DFT results

At the r2SCAN+rVV10 level, the (010) facet of orthorhombic Mg5Rh6V (#65) (thickness t = 12.9 Å) shows a work function of 4.05 eV.
According to r2SCAN+U, triclinic F6FeMg (#2) has an energy above hull of 23 meV/atom and a density of 3.36 g/cm³.
At the r2SCAN level, trigonal F9Na2Rb3Rh (#164) shows a mean Bader basin volume (Rb) of 25.0 Å³, a mean Bader basin volume (Na) of 7.9 Å³, a mean Bader basin volume (Rh) of 10.4 Å³ and a mean Bader basin volume (F) of 15.7 Å³.
At the r2SCAN level, tetragonal AsBaFIr (#129) shows a states at the Fermi level per eV per atom of its element (Ba 5d) of 0.29, a states at the Fermi level per eV per atom of its element (Ir 5d) of 0.43, a states at the Fermi level per eV per atom of its element (As 4s) of 0.015, a states at the Fermi level per eV per atom of its element (As 4p) of 0.37 and a states at the Fermi level per eV per atom of its element (F 2p) of 0.017.
At the r2SCAN with HSE06 band edges level, O on P's site in SrSi7P10 (P1) (site 1a at 0.55 0.16 0.91) shows a transition level above valence band (+1/0) of 1.34 eV and a transition level below conduction band (+1/0) of 0.02 eV.
According to Boltzmann equation in PET-MAD, on a structure that the potential relaxed and DFT didn't, Mg3Ga2Se6 (C2) (temperature: 300) has a share of the lattice thermal conductivity that is tunnelling between modes at 300 K by the Boltzmann equation in a learned potential of 1.16 %, a share of the heat-carrying phonons' scattering that is by four-phonon collisions at 300 K by the Boltzmann equation in a learned potential of 7.1 %, a free path beyond which half of the heat is carried at 300 K by the Boltzmann equation in a learned potential of 92.7 nm, a lattice thermal conductivity along a at 300 K by the Boltzmann equation in a learned potential of 6.38 W/(m K), a lattice thermal conductivity along b at 300 K by the Boltzmann equation in a learned potential of 6.99 W/(m K) and a lattice thermal conductivity along c at 300 K by the Boltzmann equation in a learned potential of 7.63 W/(m K).
At the r2SCAN+rVV10 level, the Va_Si^0 defect in tetragonal BeNi2Si (#123) (32-site supercell) shows a density of states within about 0.4 eV of the Fermi level of 0.476 states/eV per atom.
At the r2SCAN+U level, GaCr(BO3)2 (R-3) shows a bulk modulus of 215 GPa.
According to r2SCAN, tetragonal Al2Cr3Fe (#99) has a states at the Fermi level per eV per atom of its element (Cr 3d) of 0.43, a states at the Fermi level per eV per atom of its element (Fe 3d) of 0.73 and a states at the Fermi level per eV per atom of its element (Al 3p) of 0.089.
At the PBEsol level, orthorhombic Al4As4BN (#44) shows a volume of 18.4 Å³/atom.
According to HSE06+SOC, hole transport in rhombohedral ZrS2 (zirconium disulfide) (#166) has a Seebeck coefficient at 600 K (doping 1e+18 per cm³) of 673 μV/K, a Seebeck coefficient at 600 K (doping 1e+19 per cm³) of 475 μV/K, a Seebeck coefficient at 600 K (doping 1e+20 per cm³) of 278 μV/K and a Seebeck coefficient at 600 K (doping 1e+21 per cm³) of 105 μV/K.
According to r2SCAN+rVV10, cubic CdS (110)/cubic CdSe (110) has a work of separation of 1.02 J/m² and a shortest distance across of 2.55 Å.